Task: estimate the r2SCAN+rVV10 result for Mg2PtPd intermetallic in P4/mmm, no. 123.
Answer: cell volume 61.49 Å³ and number of formula units Z 1

Task: estimate the r2SCAN+rVV10 result for RbMnH3 (rubidium manganese hydride) in Pm-3m, no. 221.
Answer: cell volume (5 atoms) 66.75 Å³

Q: What does PET-OMAD-S (machine-learned potential) give for Ga5SeS4 in Immm, no. 71?
A: The cell volume is 361.9 Å³, the number of formula units Z is 2 and the volume per atom is 18.09 Å³.

Task: estimate the r²SCAN result for AuCuIn2Si4 (gold copper indium silicide) in P3m1, no. 156.
Answer: cell volume (Z = 1) 153.2 Å³

Q: What does r2SCAN+rVV10 give for AgSn2GeAs4 in I-42m, no. 121?
A: The cell volume (16 atoms) is 430.6 Å³.

Task: estimate the SevenNet-l3i5 (machine-learned potential) result for TiV5Cr2 intermetallic in I4/mmm, no. 139.
Answer: cell volume (Z = 2) 212.1 Å³ and volume per atom 13.26 Å³

Task: estimate the GGA-PBEsol result for W3TaSi5 (tungsten tantalum silicide) in Cm, no. 8.
Answer: cell volume (18 atoms) 258.5 Å³

Task: estimate the r²SCAN result for FePt4 in R-3m.
Answer: cell volume (hexagonal axes) 222.0 Å³ and number of atoms in the cell 15

Q: What does HSE give for NbFe4Au in F-43m?
A: The cell volume is 338.9 Å³ and the number of atoms in the cell is 24.

Q: What does r²SCAN give for LaPd6Bi intermetallic in P4/mmm, no. 123?
A: The cell volume is 143.6 Å³ and the number of atoms in the cell is 8.

Q: What does rVV10 give for C7H5Bi in Pc, no. 7?
A: The cell volume is 312.4 Å³ and the number of formula units Z is 2.

Task: estimate the GGA-PBE result for KPb2O6I in Fm-3m, no. 225.
Answer: cell volume 636.8 Å³ and number of atoms in the cell 40

Q: What does r²SCAN give for RbNd2CuS4 (rubidium neodymium copper sulfide) in Cmcm, no. 63?
A: The cell volume (Z = 4) is 809.9 Å³.

Q: What does optPBE-vdW give for Li9Si2Ge in Immm?
A: The cell volume is 354.6 Å³ and the number of atoms in the cell is 24.

Task: estimate the HSEsol result for trigonal Se in P3221.
Answer: cell volume 80.25 Å³ and number of atoms in the cell 3

Q: What does r²SCAN give for ScAuGa2 intermetallic in P4/mmm, no. 123?
A: The cell volume (Z = 1) is 69.28 Å³ and the volume per atom is 17.32 Å³.